crystal & space group & system & method & result \\
\hline
Zn₃Cd₄S₅Te₂ & R3m, #160 & biaxial ε∥ = -0.5%, (0001) plane & r2SCAN & lowest optical phonon at the zone centre (negative if imaginary) 17.32 cm⁻¹ \\
Na₃PO₄ & I4̄2m, #121 & - & SevenNet-0 (machine-learned potential) & lowest optical phonon at the zone centre (negative if imaginary) 130.7 cm⁻¹ \\
LaTi3 & P-6m2 & - & SevenNet-l3i5 (machine-learned potential) & lowest optical phonon at the zone centre (negative if imaginary) 26.46 cm⁻¹ \\
B2 AlRu & - & biaxial ε∥ = -1.5%, (110) plane & vdW-DF3-opt2 & lowest optical phonon at the zone centre (negative if imaginary) 307.9 cm⁻¹ \\
infinite-layer CuSrO₂ & - & +2.25% uniaxial strain parallel to [100] & PET-OMAD-S (machine-learned potential) & lowest optical phonon at the zone centre (negative if imaginary) 141.4 cm⁻¹ \\
InAuAg₂ & P4/mmm, #123 & - & PBEsol & lowest optical phonon at the zone centre (negative if imaginary) 82.08 cm⁻¹ \\
Ga₃CdRh₂ & Fmmm, #69 & - & PET-MAD-S 1.6 (machine-learned potential) & lowest optical phonon at the zone centre (negative if imaginary) -44.21 cm⁻¹ \\
ordered In₁.₅Ga₀.₅BAs₃ & P3m1, #156 & - & r2SCAN & lowest optical phonon at the zone centre (negative if imaginary) 31.69 cm⁻¹ \\
PdKCsH₂ & I4mm, #107 & - & PBEsol & lowest optical phonon at the zone centre (negative if imaginary) 40.43 cm⁻¹ \\
GaPt₂TiSr & I4̄m2, #119 & biaxial ε∥ = -1%, (001) plane & PBEsol & lowest optical phonon at the zone centre (negative if imaginary) 95.51 cm⁻¹ \\
Al₃P₂As & P3m1, #156 & - & PBEsol & lowest optical phonon at the zone centre (negative if imaginary) 75.05 cm⁻¹; mean electronic relative permittivity 8.735; mean lattice thermal conductivity at 300 K 46.48 W/(m K); lattice thermal conductivity across the c axis at 300 K 52.47 W/(m K); lattice thermal conductivity along the c axis at 300 K 34.52 W/(m K); mean lattice thermal conductivity at 300 K with a single isotope of each element 46.48 W/(m K) \\
Y2Sc2Se3S & Pm & -1% biaxial strain in the (001) plane & PBEsol & lowest optical phonon at the zone centre (negative if imaginary) 96.61 cm⁻¹ \\
InCuSr₂O₃S & P4/nmm, #129 & - & HSE06 & lowest optical phonon at the zone centre (negative if imaginary) -50.77 cm⁻¹ \\
TeSe3O12 & P2 & +1.5% shear strain between [001] and [010] & r2SCAN & lowest optical phonon at the zone centre (negative if imaginary) 77.33 cm⁻¹; mean electronic relative permittivity 4.461; long-wavelength refractive index (mean over directions) 2.112 \\
SnI₂ & P3m1, #156 & [0001]–[11̄00] shear strain: +1.12% & r²SCAN+rVV10 & lowest optical phonon at the zone centre (negative if imaginary) 13.77 cm⁻¹ \\
NiGe & Pmmn, #59 & - & BEEF-vdW & lowest optical phonon at the zone centre (negative if imaginary) 98.42 cm⁻¹ \\
Ta₂Si₃C₅ & P3m1, #156 & -1.5% uniaxial strain parallel to [0001] & SevenNet-l3i5 (machine-learned potential) & lowest optical phonon at the zone centre (negative if imaginary) 49.64 cm⁻¹ \\
GaPdSrBa & R3m, #160 & at 2 GPa & r2SCAN & lowest optical phonon at the zone centre (negative if imaginary) 52.25 cm⁻¹ \\
Al₂B₅N₆P & R3m, #160 & - & r2SCAN & lowest optical phonon at the zone centre (negative if imaginary) 115.1 cm⁻¹ \\
ordered Mg₀.₈Hg₀.₂O & C2/m, #12 & - & r2SCAN & lowest optical phonon at the zone centre (negative if imaginary) 82.92 cm⁻¹; mean lattice thermal conductivity at 300 K 4.464 W/(m K); mean lattice thermal conductivity at 300 K with a single isotope of each element 4.508 W/(m K) \\
Cu3AuPd6 & C2 & - & EAM (force field) & lowest optical phonon at the zone centre (negative if imaginary) 62.55 cm⁻¹ \\
Ga₂Sc₂YN₅ & R3m, #160 & - & SevenNet-0 (machine-learned potential) & lowest optical phonon at the zone centre (negative if imaginary) -100.2 cm⁻¹ \\
B₃N₂P & I4̄m2, #119 & - & PBEsol & lowest optical phonon at the zone centre (negative if imaginary) 349.1 cm⁻¹; mean electronic relative permittivity 8.039; long-wavelength refractive index (mean over directions) 2.835 \\
ZnAgNi₂ & Fm3̄m, #225 & at 16 GPa & optB88-vdW & lowest optical phonon at the zone centre (negative if imaginary) 194.7 cm⁻¹ \\
RaGa2Br6 & R3 & - & HSE06+D3(BJ) & lowest optical phonon at the zone centre (negative if imaginary) 25.83 cm⁻¹ \\
ordered In₂.₅Al₀.₅P₂Bi & P3m1, #156 & - & PBEsol & lowest optical phonon at the zone centre (negative if imaginary) 13.45 cm⁻¹ \\
HgF & I4/mmm & at 4 GPa & HSE06+D3 & lowest optical phonon at the zone centre (negative if imaginary) 41.39 cm⁻¹ \\
NiCoCaGe₂ & I4̄m2, #119 & - & r2SCAN & lowest optical phonon at the zone centre (negative if imaginary) 123.7 cm⁻¹ \\
IrZrLiGe & F4̄3m, #216 & - & PET-MAD-S 1.6 (machine-learned potential) & lowest optical phonon at the zone centre (negative if imaginary) 147.0 cm⁻¹ \\
WO3 & Pm-3m & +6.75% shear strain between [001] and [110] & PBEsol & lowest optical phonon at the zone centre (negative if imaginary) -274.6 cm⁻¹ \\
SiGe7 & P-4m2 & - & GFN1-xTB (tight binding) & lowest optical phonon at the zone centre (negative if imaginary) 56.38 cm⁻¹ \\
ordered Sn₀.₁Ge₀.₃Si₀.₆ & Imm2, #44 & - & LDA & lowest optical phonon at the zone centre (negative if imaginary) 58.91 cm⁻¹ \\